Calculated properties

Task: estimate the r2SCAN result for RhSn (space group P63/mmc, No. 194).
Answer: modulus of rigidity 47.3 GPa, Young modulus 128 GPa, transverse contraction ratio 0.36, volumetric mass density 9.66 g/cc, bulk modulus 147 GPa and universal anisotropy index (5G_V/GR + KV/KR − 6) 3.4

Task: estimate the PBEsol result for MnRuP4 (space group P2/m).
Answer: calculated band-gap energy 0.00 eV